[BEEF-vdW] trigonal Ca3Cu2Hg2P4 [P-3m1, No. 164]: cell volume V (Z = 1) = 231.5 Å³
[SevenNet-0 (machine-learned potential)] MoCu3RuNi3 [Amm2]: cell volume (Z = 4) = 393.2 Å³